Simulation summary

- monoclinic Na$_{2}$Zn(SO$_{4}$)$_{2}$·4H$_{2}$O [P2$_{1}$/c]: DFT-r2SCAN elastic stiffness constant C$_{11}$ 62.2 GPa, elastic stiffness constant C$_{12}$ 28.5 GPa, elastic stiffness constant C$_{13}$ 28.4 GPa, elastic stiffness constant C$_{22}$ 60.9 GPa, elastic stiffness constant C$_{23}$ 20.8 GPa, elastic stiffness constant C$_{33}$ 76.6 GPa
- orthorhombic PdCa$_{3}$ [Pnma]: DFT-r2SCAN elastic stiffness constant C$_{11}$ 56.0 GPa, elastic stiffness constant C$_{12}$ 23.4 GPa, elastic stiffness constant C$_{13}$ 24.2 GPa, elastic stiffness constant C$_{22}$ 39.9 GPa, elastic stiffness constant C$_{23}$ 14.7 GPa, elastic stiffness constant C$_{33}$ 43.6 GPa
- tetragonal RhTiMg [P4/nmm]: DFT-r2SCAN elastic stiffness constant C$_{11}$ 222 GPa, elastic stiffness constant C$_{12}$ 65.3 GPa, elastic stiffness constant C$_{13}$ 58.4 GPa, elastic stiffness constant C$_{33}$ 123 GPa, elastic stiffness constant C$_{44}$ 77.9 GPa, elastic stiffness constant C$_{66}$ 65.6 GPa
- tetragonal NiVCaAs$_{2}$ [I-4m2]: DFT-r2SCAN elastic stiffness constant C$_{11}$ 148 GPa, elastic stiffness constant C$_{12}$ 45.8 GPa, elastic stiffness constant C$_{13}$ 53.1 GPa, elastic stiffness constant C$_{33}$ 78.0 GPa, elastic stiffness constant C$_{44}$ 13.0 GPa, elastic stiffness constant C$_{66}$ 49.2 GPa
- tetragonal Fe$_{2}$Ba$_{2}$OSe$_{2}$F$_{2}$ [I4/mmm]: DFT-r2SCAN elastic stiffness constant C$_{11}$ 125 GPa, elastic stiffness constant C$_{12}$ 66.3 GPa, elastic stiffness constant C$_{13}$ 46.4 GPa, elastic stiffness constant C$_{33}$ 81.0 GPa, elastic stiffness constant C$_{44}$ 40.5 GPa, elastic stiffness constant C$_{66}$ 48.2 GPa
- Sc6GeP2Te3 [C2/m]: DFT-r2SCAN elastic stiffness constant C$_{44}$ 72.6 GPa, elastic stiffness constant C$_{55}$ 49.3 GPa, elastic stiffness constant C$_{66}$ 43.9 GPa, elastic stiffness constant C$_{15}$ 13.7 GPa, elastic stiffness constant C$_{25}$ -7.4 GPa, elastic stiffness constant C$_{35}$ -5.7 GPa
- monoclinic Sc$_{6}$N$_{2}$S [C2/m]: DFT-r2SCAN elastic stiffness constant C$_{11}$ 116 GPa, elastic stiffness constant C$_{12}$ 54.3 GPa, elastic stiffness constant C$_{13}$ 85.5 GPa, elastic stiffness constant C$_{22}$ 197 GPa, elastic stiffness constant C$_{23}$ 35.7 GPa, elastic stiffness constant C$_{33}$ 127 GPa
- Zr4RuRh3 [P4/mmm]: DFT-r2SCAN elastic stiffness constant C$_{11}$ 224 GPa, elastic stiffness constant C$_{12}$ 146 GPa, elastic stiffness constant C$_{13}$ 170 GPa, elastic stiffness constant C$_{33}$ 195 GPa, elastic stiffness constant C$_{44}$ 47.2 GPa, elastic stiffness constant C$_{66}$ 47.7 GPa
- triclinic C$_{14}$H$_{11}$ClF$_{3}$N [P-1]: r2SCAN+rVV10 elastic stiffness constant C$_{24}$ -2.4 GPa, elastic stiffness constant C$_{25}$ 6.4 GPa, elastic stiffness constant C$_{26}$ -6.6 GPa, elastic stiffness constant C$_{34}$ -2.3 GPa, elastic stiffness constant C$_{35}$ 5.5 GPa, elastic stiffness constant C$_{36}$ -4.9 GPa
- rhombohedral Fe$_{9}$Mo$_{2}$Sc [R-3m]: DFT-r2SCAN elastic stiffness constant C$_{11}$ 302 GPa, elastic stiffness constant C$_{12}$ 105 GPa, elastic stiffness constant C$_{13}$ 94.8 GPa, elastic stiffness constant C$_{33}$ 307 GPa, elastic stiffness constant C$_{44}$ 82.7 GPa, elastic stiffness constant C$_{14}$ 6.7 GPa
- BaMoO4 [P21/m]: DFT-r2SCAN elastic stiffness constant C$_{11}$ 56.4 GPa, elastic stiffness constant C$_{12}$ 43.6 GPa, elastic stiffness constant C$_{13}$ 29.7 GPa, elastic stiffness constant C$_{22}$ 78.3 GPa, elastic stiffness constant C$_{23}$ 20.5 GPa, elastic stiffness constant C$_{33}$ 66.8 GPa
- monoclinic SrTeSe$_{2}$ [Pm]: r2SCAN+rVV10 elastic stiffness constant C$_{46}$ 0.1 GPa
- rhombohedral rhodium sulphate [R-3]: DFT-r2SCAN elastic stiffness constant C$_{11}$ 121 GPa, elastic stiffness constant C$_{12}$ 39.4 GPa, elastic stiffness constant C$_{13}$ 58.2 GPa, elastic stiffness constant C$_{33}$ 115 GPa, elastic stiffness constant C$_{44}$ 61.1 GPa, elastic stiffness constant C$_{14}$ -10.4 GPa
- LaPd3Si [P4mm]: DFT-r2SCAN elastic stiffness constant C$_{11}$ 165 GPa, elastic stiffness constant C$_{12}$ 71.0 GPa, elastic stiffness constant C$_{13}$ 120 GPa, elastic stiffness constant C$_{33}$ 174 GPa, elastic stiffness constant C$_{44}$ 47.3 GPa, elastic stiffness constant C$_{66}$ 28.1 GPa
- orthorhombic Al$_{4}$IrSr [Pmma]: DFT-r2SCAN elastic stiffness constant C$_{44}$ 66.6 GPa, elastic stiffness constant C$_{55}$ 33.3 GPa, elastic stiffness constant C$_{66}$ 78.4 GPa
- orthorhombic Cr$_{5}$Mo [Cmmm]: DFT-r2SCAN elastic stiffness constant C$_{44}$ 98.4 GPa, elastic stiffness constant C$_{55}$ 101 GPa, elastic stiffness constant C$_{66}$ 153 GPa
- Y3AuS6 [P-1]: DFT-r2SCAN elastic stiffness constant C$_{11}$ 96.9 GPa, elastic stiffness constant C$_{12}$ 53.1 GPa, elastic stiffness constant C$_{13}$ 55.3 GPa, elastic stiffness constant C$_{22}$ 155 GPa, elastic stiffness constant C$_{23}$ 47.4 GPa, elastic stiffness constant C$_{33}$ 112 GPa
- orthorhombic Co$_{2}$ScGeC [Cmcm]: DFT-r2SCAN elastic stiffness constant C$_{44}$ 54.7 GPa, elastic stiffness constant C$_{55}$ 104 GPa, elastic stiffness constant C$_{66}$ 65.8 GPa
- monoclinic InIr$_{2}$Mg$_{8}$ [C2/m]: DFT-r2SCAN elastic stiffness constant C$_{46}$ 1.3 GPa
- monoclinic scandium metaphosphate [Cc]: DFT-r2SCAN elastic stiffness constant C$_{44}$ 39.7 GPa, elastic stiffness constant C$_{55}$ 38.3 GPa, elastic stiffness constant C$_{66}$ 52.2 GPa, elastic stiffness constant C$_{15}$ -16.5 GPa, elastic stiffness constant C$_{25}$ -4.4 GPa, elastic stiffness constant C$_{35}$ -3.5 GPa
- Cu2Mn3Ti(PO4)6 [P1]: r2SCAN+U elastic stiffness constant C$_{44}$ 51.0 GPa, elastic stiffness constant C$_{55}$ 48.7 GPa, elastic stiffness constant C$_{66}$ 43.5 GPa, elastic stiffness constant C$_{14}$ 11.6 GPa, elastic stiffness constant C$_{15}$ -3.3 GPa, elastic stiffness constant C$_{16}$ 2.4 GPa
- LaC [C2/m]: r2SCAN+rVV10 elastic stiffness constant C$_{44}$ 0.9 GPa, elastic stiffness constant C$_{55}$ 12.1 GPa, elastic stiffness constant C$_{66}$ 11.8 GPa, elastic stiffness constant C$_{15}$ -1.9 GPa, elastic stiffness constant C$_{25}$ -4.5 GPa, elastic stiffness constant C$_{35}$ -1.5 GPa
- monoclinic Fe$_{2}$La$_{2}$Si$_{2}$C [C2/m]: DFT-r2SCAN elastic stiffness constant C$_{11}$ 184 GPa, elastic stiffness constant C$_{12}$ 27.2 GPa, elastic stiffness constant C$_{13}$ 31.0 GPa, elastic stiffness constant C$_{22}$ 191 GPa, elastic stiffness constant C$_{23}$ 63.5 GPa, elastic stiffness constant C$_{33}$ 136 GPa
- monoclinic Nb$_{5}$Ta$_{6}$ [C2/m]: DFT-r2SCAN elastic stiffness constant C$_{11}$ 253 GPa, elastic stiffness constant C$_{12}$ 150 GPa, elastic stiffness constant C$_{13}$ 162 GPa, elastic stiffness constant C$_{22}$ 253 GPa, elastic stiffness constant C$_{23}$ 166 GPa, elastic stiffness constant C$_{33}$ 245 GPa
- Ag2Al2SeS3 [C2]: DFT-r2SCAN elastic stiffness constant C$_{44}$ 25.6 GPa, elastic stiffness constant C$_{55}$ 16.6 GPa, elastic stiffness constant C$_{66}$ 26.0 GPa, elastic stiffness constant C$_{15}$ -9.0 GPa, elastic stiffness constant C$_{25}$ -0.2 GPa, elastic stiffness constant C$_{35}$ 2.9 GPa
- monoclinic Nb$_{2}$Ba$_{2}$O$_{7}$ [C2/m]: DFT-r2SCAN elastic stiffness constant C$_{11}$ 87.4 GPa, elastic stiffness constant C$_{12}$ 39.0 GPa, elastic stiffness constant C$_{13}$ 47.9 GPa, elastic stiffness constant C$_{22}$ 62.9 GPa, elastic stiffness constant C$_{23}$ 47.3 GPa, elastic stiffness constant C$_{33}$ 65.7 GPa
- rhombohedral Ti$_{3}$AgSe$_{6}$ [R-3]: DFT-r2SCAN elastic stiffness constant C$_{15}$ 1.0 GPa
- orthorhombic In$_{4}$IrRhLa$_{2}$ [Amm2]: DFT-r2SCAN elastic stiffness constant C$_{44}$ 13.1 GPa, elastic stiffness constant C$_{55}$ 44.7 GPa, elastic stiffness constant C$_{66}$ 63.7 GPa
- monoclinic BiCa$_{2}$Rb$_{3}$O$_{6}$ [C2/m]: DFT-r2SCAN elastic stiffness constant C$_{11}$ 147 GPa, elastic stiffness constant C$_{12}$ 45.8 GPa, elastic stiffness constant C$_{13}$ 33.7 GPa, elastic stiffness constant C$_{22}$ 147 GPa, elastic stiffness constant C$_{23}$ 33.9 GPa, elastic stiffness constant C$_{33}$ 144 GPa
- Bi5CuS8 [C2]: DFT-r2SCAN elastic stiffness constant C$_{46}$ -4.5 GPa
- monoclinic InPt$_{2}$Ca$_{2}$ [C2/c]: DFT-r2SCAN elastic stiffness constant C$_{44}$ 27.1 GPa, elastic stiffness constant C$_{55}$ 36.6 GPa, elastic stiffness constant C$_{66}$ 33.9 GPa, elastic stiffness constant C$_{15}$ -14.8 GPa, elastic stiffness constant C$_{25}$ 3.3 GPa, elastic stiffness constant C$_{35}$ -8.4 GPa
- orthorhombic Ba$_{4}$P [Fdd2]: r2SCAN+rVV10 elastic stiffness constant C$_{44}$ 8.7 GPa, elastic stiffness constant C$_{55}$ 5.1 GPa, elastic stiffness constant C$_{66}$ 4.5 GPa